Within r²SCAN+rVV10, In4Se3 (Pnnm) (remark: without LO-TO splitting) is found to have a highest phonon wavenumber at q = 0 (without LO–TO splitting) of 221 1/cm.

Sr2CaSe3 (P-3m1) was studied in SOGGA (remark: without LO-TO splitting), where its highest phonon wavenumber at q = 0 (without LO–TO splitting) equals 231 1/cm.

Ge5STe4 (R-3m) was studied in SevenNet-l3i5 (machine-learned potential) (remark: without LO-TO splitting), where its highest phonon wavenumber at q = 0 (without LO–TO splitting) equals 201 1/cm.

Ca4AuCu (I422) was studied in r2SCAN (remark: without LO-TO splitting), where its highest phonon wavenumber at q = 0 (without LO–TO splitting) equals 195 1/cm.